Computed values

At the DFT (r2SCAN) level, the 99Ru Mössbauer spectrum of MoRu3 (Pmmn) shows a mean isomer shift against Ru metal of 0.06 mm/s.